According to r2SCAN, a neutral H interstitial in Ta6CoSn2 [P31m] (27-atom cell) has a maximum host-atom displacement of 0.059 angstrom.
According to r2SCAN, neutral interstitial thallium (Tl(i)) in F6GaNiTl [P312] (27-atom cell) has a maximum host-atom displacement of 0.338 angstrom.
According to r2SCAN, the neutral boron interstitial (B(i)) in C2SiTaTi2 [P-3m1] (48-atom cell) has a maximum host-atom displacement of 0.216 angstrom.
At the r²SCAN+rVV10 level, neutral interstitial bismuth (Bi(i)) in Bi2PbS4 [R-3m] (28-atom cell) shows a maximum host-atom displacement of 1.055 angstrom.
According to r2SCAN, a neutral H interstitial in HfGe5N8 [R-3m] (28-atom cell) has a maximum host-atom displacement of 0.332 angstrom.
According to r2SCAN, neutral interstitial bismuth (Bi(i)) in Bi2PdY6 [P31m] (27-atom cell) (remark: doubtful: a label or description may not fit the structure that was computed) has a maximum host-atom displacement of 2.694 angstrom.
According to r2SCAN, neutral interstitial sodium (Na(i)) in GeNaP [R3m] (48-atom cell) (remark: doubtful: the result may have an error that comes from the set-up or the analysis) has a maximum host-atom displacement of 2.117 angstrom.
According to r2SCAN, the neutral nitrogen interstitial (N(i)) in Al2C3Nb2Ti3 [R-3m] (40-atom cell) has a maximum host-atom displacement of 0.204 angstrom.
At the r2SCAN level, the neutral boron interstitial (B(i)) in Bi3SbTe4Y8 [R-3m] (32-atom cell) shows a maximum host-atom displacement of 0.428 angstrom.